DFT results

According to MACE-MPA-0 (machine-learned potential), MgY₂Cu (P4/mmm, no. 123) has an arithmetic mean of the Voigt and Reuss shear moduli of 24.18 GPa, a Hill-averaged Young's modulus of 62.50 GPa, a stiffness matrix element C11 of 79.75 GPa, a stiffness matrix element C12 of 35.82 GPa, a stiffness matrix element C13 of 42.25 GPa and a stiffness matrix element C33 of 56.09 GPa.

At the r²SCAN with HSE06 band edges level, a Hf_La center in La₂Zr₂O₇ (C2/m, no. 12) shows a number of unpaired spins in charge state +1 of 0.00, a number of unpaired spins in charge state 0 of 1 and a number of unpaired spins in charge state -1 of 0.00.

At the r2SCAN meta-GGA level, Ca₂TiSn₂O₈ (C2/m, no. 12) (at 600 K) shows a size of cubic forces relative to harmonic forces in per cent for classical thermal motion of 22, a 4ph percentage of the scattering rate of heat-carrying modes of 9 and a Wigner coherence term as a percentage of total κL of 17.

At the r²SCAN+rVV10 with HSE06 band edges level, Fe on Pd's site in PdSeO3 (C2/m) shows a no-phonon line energy for electron trapping by the defect in charge state +1 of 1.52 eV, a relaxation energy for electron capture in charge state +1 of 0.20 eV, a mean phonon energy ħω for electron capture at q = +1 of 58 meV, a lower bound on the HR factor for electron capture at charge +1 of 3.4, a classical ΔEb for nonradiative electron capture at charge +1 of 2.22 eV and an emission peak energy for radiative electron capture in charge state +1 of 1.32 eV.

According to WC, a N_P center in NiAs-type AlP (1 in 24) (remark: doubtful: it includes the strain energy of another functional's geometry) has a substitution energy of -0.24 eV.

According to AM05, cubic RbBH4 (F-43m) has a K0 of 11 GPa. When RbBH4 (Fm-3m) is measured, the bulk modulus is 14.5 GPa.

According to GFN1-xTB (tight binding), B₅N₄As (I4̄, no. 82) has a lowest zone-centre optic mode frequency (negative when imaginary) of 380.4 cm⁻¹.

According to r2SCAN meta-GGA, Hf₄ZnN₂(1 3 0) (Cmcm, no. 63) has a surface energy γ of 1.87 J/m2.

At the DFT-LDA level, LaPd2Au (R-3m) shows a density of states N(E) averaged over approximately EF ± 0.2 eV of 0.412 states/eV per atom and a mean Fermi velocity ⟨vF⟩ of 6.361 10⁵ m/s.

At the r²SCAN+rVV10 level, C₁₂H₁₆N₂O₄ (P2₁/c, no. 14) shows an energy above the convex hull of 152 meV/atom, an energy of cohesion of 4.77 eV/atom and a crystal density of 1.50 g cm⁻³.

At the HSE06 hybrid DFT level, CaCu₂SiSe₄ (I4̄2m, no. 121) shows a calculated energy gap of 2.33 eV.

At the GGA-PBEsol level, LiAuTe₂ (P3m1, no. 156) shows a cell volume per atom of 27.4 A^3/atom.

At the r²SCAN+rVV10 level, pyrite-type PdSb₂(100) on a cubic BN(110) substrate shows a shortest interatomic distance across the interface of 2.50 Å and an interfacial dipole of -0.347 eV.

According to HSE06 hybrid DFT, ZnTiF₆ (Fm3̄m, no. 225) has an electronic dielectric constant of 2.23, an optical refractive index of 1.49, a n_max − n_min of 0.000, a sub-bandgap reflectance of 0.039 and an electronic polarisability of 8.08 Å³ per formula unit.

According to r2SCAN meta-GGA, an isolated In solute atom in HfMn₆Sn₆ (P6/mmm, no. 191) (remark: it replaces Sn) has an E_sol at the solubility limit of -0.06 eV and a volume change of 2.8 Å³ per solute atom.

According to r2SCAN meta-GGA, BaLa₃ (P4/mmm, no. 123) has a ħω_p (intraband, unscreened) of 2.43 eV, a minimum unscreened plasma energy over polarizations of 1.91 eV, a lowest-energy plasmon of 8.24 eV, a plasmonic figure of merit −ε′/ε″ at 633 nm of 0.54, a solar absorptance at zero transmittance of 35 % and a visible transmittance T_vis at a film thickness of 10 nm of 26 %.

At the r2SCAN meta-GGA level, SrIrPtGa₂ (P4/nmm, no. 129) shows an imaginary dielectric function ε2 (interband only) at 0.5 eV of 67, an imaginary dielectric function ε2 (interband only) at 0.75 eV of 52, an imaginary dielectric function ε2 (interband only) at 1 eV of 41, an imaginary dielectric function ε2 (interband only) at 1.25 eV of 27, an imaginary dielectric function ε2 (interband only) at 1.5 eV of 23 and an imaginary dielectric function ε2 (interband only) at 2 eV of 15.

At the r2SCAN meta-GGA level, Cu₂MgGeSe₄ (I4̄2m, no. 121) shows a highest polar LO phonon frequency of 303 cm⁻¹.

At the r²SCAN+U+rVV10 level, WBr2Cl2 (C2/m) shows a ΘCW of -94 K.

At the revTPSS level, YCo₂P₂ (I4/mmm, no. 139) (-2.4% biaxial strain in the (100) plane) shows a net magnetic moment μ of 0.27 μ_B/atom.

At the r²SCAN+U level, WO₃(2 1 3) (I4₁md, no. 109) shows a surface energy γ of 0.54 J/m2.

According to r²SCAN+rVV10 with HSE06 band edges, a Tm_Na center in K₃Na₂SnP₃ (Cmce, no. 64) (site 8d at 0.24 0 0, in the growth that favours it most) has an energy of formation for net charge +2 with the electron chemical potential at the VBM of -0.71 eV, an energy of formation for net charge 0 with the electron chemical potential at the VBM of 1.91 eV and an energy of formation for net charge -2 with the electron chemical potential at the VBM of 5.93 eV.

According to r²SCAN+U, ZnNiAl₄O₈ (R3m, no. 160) (at 300 K) has a lattice thermal conductivity (κl) along [100] of 5.8 W m-1 K-1, a κ_lat (b axis) of 5.8 W m-1 K-1 and a κL along c of 4.3 W m-1 K-1.

At the r²SCAN+rVV10 shifted to the HSE06 gap level, γ-S shows a refractive index n (λ → ∞) of 2.25, an electronic dielectric constant of 5.04, a refractive index at 589 nm of 2.36, a long-wavelength birefringence of 0.350, an optical anisotropy Δn (589 nm) of 0.411 and an Abbe value of 15. In the lab, S (Fddd) shows a refractive index of 2.038 (native sulphur). In the lab, S (α, orthorhombic, Fddd) shows a size of the birefringence of 0.287 (single crystal, at 589 nm).

According to r2SCAN meta-GGA, HfMoN (P3m1, no. 156) has a density of states N(E) averaged over approximately EF ± 0.4 eV of 0.349 states/eV per atom.

According to GGA-PBEsol, BaMgAu₂Al₂ (P3̄m1, no. 164) has a density of states N(E) averaged over approximately EF ± 0.2 eV of 0.464 states/eV per atom, an orientationally averaged unscreened plasma frequency of 4.897 eV, a Drude plasma frequency for light polarized in the basal plane of 5.940 eV, a ⟨ρλ⟩ (orientational average) of 15.65 10⁻¹⁶ Ω m² and a ρλ figure of merit for basal-plane transport of 10.69 10⁻¹⁶ Ω m².

According to r²SCAN+rVV10 shifted to the HSE06 gap, TlSeO2F (P21/m) has a refractive index n (λ → ∞) of 1.91, an electronic dielectric constant of 3.63, a refractive index at 589 nm of 1.96, a long-wavelength birefringence of 0.145, an optical anisotropy Δn (589 nm) of 0.161 and an Abbe value of 23.

According to r2SCAN meta-GGA, Mg₄GeS₆ (Cc, no. 9) has a shear modulus G of 20.2 GPa, a modulus of elasticity of 51.7 GPa, a Poisson coefficient of 0.28, a crystal density of 2.47 g cm⁻³, a bulk modulus (K) of 38.6 GPa and a universal anisotropy index A^U of 0.30.

At the r²SCAN with HSE06 band edges level, S on Cl's site in BaSbO2Cl (Cmcm) shows a spectral width of the emission at T = 300 K (e⁻ capture, initial q = 0) of 0.52 eV.

At the r²SCAN+rVV10 level, trigonal SrMg₂Bi₂(0001) on an orthorhombic SrHfO₃(010) substrate shows a work per unit area to separate the interface into two free surfaces of 1.26 J/m2, a shortest interatomic distance across the interface of 2.04 Å and an interfacial dipole of 1.26 eV.

At the r²SCAN+rVV10 level, trigonal CdAs₂O₆(101̄2) on a tetragonal FeF₂(001) substrate shows a work per unit area to separate the interface into two free surfaces of 1.08 J/m2, a shortest interatomic distance across the interface of 1.95 Å and an interfacial dipole of 0.93 eV.

At the HSE06+D3 level, an ultrathin sheet of PdSnSe₄ (C2/m, no. 12) (4 layers) shows an energy of cleavage of 0.33 J/m2.